Computed values

We ran r²SCAN on LiMgCo4 (space group F-43m) and found that its unit cell volume (24 atoms) is 309.4 Å³. When ScFeRb2O4 (space group Pc) is calculated with r²SCAN+rVV10, the unit cell volume (Z = 2) is 287.0 Å³ and the volume per atom is 17.94 Å³.